Simulation summary

Formula & Theory & Work of separation [J/m²] & Shortest distance across [Å] & Interface dipole [eV] \\
\hline
I41/amd BaCu2O2(001) on C2/m Gd3BiO3(100) & r2SCAN+rVV10 & 1.41 & 1.96 & -1.33 \\